Q: What does DFT-r2SCAN give for TiV3Ga2C2 in P3m1?
A: The cell volume (Z = 1) is 97.36 Å³ and the volume per atom is 12.17 Å³.